{"formula": "Ge1 Mn4 Pr2 Si3", "sg": "Amm2, No. 38", "xc": "GGA-PBEsol", "remark": "doubtful", "density of states within about 0.4 eV of the Fermi energy [states/eV per atom]": 1.656, "spin polarization ratio near the Fermi energy [%]": 53.29, "highest spin magnetic moment among all atomic sites [μB]": 1.702}
{"formula": "Nb3Co2Rh", "sg": "Cm", "xc": "GGA-PBEsol", "density of states within about 0.4 eV of the Fermi energy [states/eV per atom]": 1.074}
{"formula": "Fe3 Mn1", "sg": "Pm3̄m, No. 221", "xc": "r²SCAN", "remark": "doubtful", "density of states within about 0.4 eV of the Fermi energy [states/eV per atom]": 1.521, "arithmetic mean of the Voigt and Reuss shear moduli [GPa]": 165.6, "Young's modulus E in the Hill approximation [GPa]": 422.8, "highest zone-center phonon frequency of the computed cell [cm^-1]": 200.9, "alloy formation energy referenced to the Fm3̄m phases of iron and manganese [meV per atom]": -29.03, "Poisson's ratio from the Hill-averaged bulk and shear moduli": 0.277}
{"formula": "Ca2 P3 Pd2 Pt2", "sg": "I4̄m2, No. 119", "case": "neutral calcium-on-platinum antisite defect, 36-atom cell", "xc": "HISS", "density of states within about 0.4 eV of the Fermi energy [states/eV per atom]": 0.227}
{"formula": "Mo2AlN", "sg": "P63/mmc", "case": "P substituting for N, 25% P", "xc": "r²SCAN", "density of states within about 0.4 eV of the Fermi energy [states/eV per atom]": 0.578}
{"formula": "S1 Se5 Sn5 Te4", "sg": "P3m1, No. 156", "case": "+2% biaxial strain in the (0001) plane, other dimensions held", "xc": "rev-vdW-DF2", "density of states within about 0.4 eV of the Fermi energy [states/eV per atom]": 0.395, "energy difference ΔE with respect to the unstrained lattice [meV per atom]": 6.637, "⟨σ∥⟩ (tension positive) [GPa]": 1.845}
{"formula": "Ga4 Hf1 Mo2 Ti5", "sg": "C2/m, No. 12", "case": "+2.4% biaxial strain in the (001) plane", "xc": "r²SCAN", "density of states within about 0.4 eV of the Fermi energy [states/eV per atom]": 0.561, "energy difference ΔE with respect to the unstrained lattice [meV per atom]": 14.94, "⟨σ∥⟩ (tension positive) [GPa]": 5.917}
{"formula": "NiSi2", "sg": "I4/mmm", "case": "under -0.75% of biaxial strain in the (001) plane", "xc": "DFT-LDA", "density of states within about 0.4 eV of the Fermi energy [states/eV per atom]": 0.284}
{"formula": "Cu2 Sc1 Si2", "sg": "I4/mmm, No. 139", "xc": "mBEEF", "density of states within about 0.4 eV of the Fermi energy [states/eV per atom]": 0.230}
{"formula": "As1 Mg1 Pt5", "sg": "P4/mmm, No. 123", "case": "antimony substitutional on arsenic, 1 in 4", "xc": "vdW-DF", "density of states within about 0.4 eV of the Fermi energy [states/eV per atom]": 0.451}
{"formula": "NbCu2", "sg": "P6/mmm", "case": "Hf substituting for Nb, 1 in 12", "xc": "HISS", "remark": "doubtful", "density of states within about 0.4 eV of the Fermi energy [states/eV per atom]": 0.232}
{"formula": "RuIr2NiAl4", "sg": "P4mm", "case": "Ag substituting for Ir (14-fold site), 1 in 8", "xc": "r²SCAN", "density of states within about 0.4 eV of the Fermi energy [states/eV per atom]": 0.287}
{"formula": "Ag1 Ru3 Ti8", "sg": "P4/mmm, No. 123", "xc": "r²SCAN", "density of states within about 0.4 eV of the Fermi energy [states/eV per atom]": 0.851, "arithmetic mean of the Voigt and Reuss shear moduli [GPa]": 78.71, "Young's modulus E in the Hill approximation [GPa]": 201.8, "elastic constant C11 [GPa]": 307.9, "elastic constant C12 [GPa]": 78.93, "elastic constant C13 [GPa]": 105.1}
{"formula": "Pd3 V1", "sg": "P6₃/mmc, No. 194", "case": "silver substitutional on palladium, 1 in 18", "xc": "GGA-PBEsol", "density of states within about 0.4 eV of the Fermi energy [states/eV per atom]": 0.947, "spin polarization ratio near the Fermi energy [%]": 47.95, "net magnetic moment of the simulation cell (spin only) [μB]": 6.766, "highest spin magnetic moment among all atomic sites [μB]": 1.063}
{"formula": "Au1 In2 Ir11 Sc2", "sg": "I4/mmm, No. 139", "xc": "vdW-DF-cx", "density of states within about 0.4 eV of the Fermi energy [states/eV per atom]": 0.927}
{"formula": "Ga1 Ru4 Ti5", "sg": "P4/mmm, No. 123", "xc": "r2SCAN-L", "density of states within about 0.4 eV of the Fermi energy [states/eV per atom]": 0.603}
{"formula": "Ni2 Rh1 Zn3", "sg": "P4/mmm, No. 123", "xc": "HSE", "density of states within about 0.4 eV of the Fermi energy [states/eV per atom]": 0.243}
{"formula": "Ca5 H1 Sn3", "sg": "Fmmm, No. 69", "case": "neutral calcium vacancy (4-fold site), 36-atom cell", "xc": "TASK", "density of states within about 0.4 eV of the Fermi energy [states/eV per atom]": 0.444}
{"formula": "TaW3N4", "sg": "Pmm2", "case": "Sn substituting for W (site 2 of 3), 1 in 12", "xc": "HSE", "remark": "doubtful: the cell isn't fully relaxed", "density of states within about 0.4 eV of the Fermi energy [states/eV per atom]": 0.221}
{"formula": "Ca4 Cd1 Sn2", "sg": "R3̄m, No. 166", "xc": "OFR2", "density of states within about 0.4 eV of the Fermi energy [states/eV per atom]": 0.235}
{"formula": "PbGe3", "sg": "P-4m2", "case": "neutral Ge-on-Pb antisite, 32-atom cell", "xc": "GGA-PBEsol", "density of states within about 0.4 eV of the Fermi energy [states/eV per atom]": 0.129}
{"formula": "Ag1 In5 Y6", "sg": "Cmmm, No. 65", "case": "+1.6% uniaxial strain along [001], other dimensions held", "xc": "r²SCAN", "density of states within about 0.4 eV of the Fermi energy [states/eV per atom]": 0.579}
{"formula": "Y2Pt", "sg": "Pnma", "xc": "vdW-DF2", "density of states within about 0.4 eV of the Fermi energy [states/eV per atom]": 0.960}
{"formula": "Bi4 Mg1 Zn3 Zr4", "sg": "I4mm, No. 107", "xc": "r²SCAN", "density of states within about 0.4 eV of the Fermi energy [states/eV per atom]": 0.443, "highest zone-center phonon frequency of the computed cell [cm^-1]": 280.4, "excess enthalpy over a mechanical mixture of P4/nmm MgZrBi and P4/nmm ZnZrBi [meV per atom]": 10.46}